{"formula": "Ca₂CdSe₄Zn", "sg": "Pmm2", "xc": "HSE06 hybrid DFT", "calculated energy gap [eV]": 2.5}
{"formula": "K₂O₁₂P₃PrZr", "sg": "P2₁3", "xc": "HSE06 hybrid DFT", "remark": "4f levels left out", "calculated energy gap [eV]": 6.4}
{"formula": "EuGaHg₇P₁₅", "sg": "Cm", "xc": "HSE06 hybrid DFT", "calculated energy gap [eV]": 0.0}
{"formula": "Al₃InP₄", "sg": "P4̄3m", "xc": "HSE06 hybrid DFT", "calculated energy gap [eV]": 2.4}